Computed values

Q: What does PBEsol give for tetragonal ordered Mo₀.₅W₀.₅Se₃ (space group P4mm, No. 99)?
A: The conventional cell volume is 263.8 Å³ and the number of atoms in the cell is 8.

Q: What does r2SCAN give for CaMgSi (space group Pnma)?
A: The volume of the conventional unit cell (12 atoms) is 273.4 Å³.

Task: estimate the PBE+U result for orthorhombic VCoAgO₄ (space group Pnma, No. 62).
Answer: unit cell volume 347.5 Å³ and number of atoms in the cell 28

Q: What does r2SCAN+rVV10 give for LaCuSb2 (space group P4/nmm)?
A: The cell volume is 197.8 Å³, the number of formula units Z is 2 and the volume per atom is 24.73 Å³.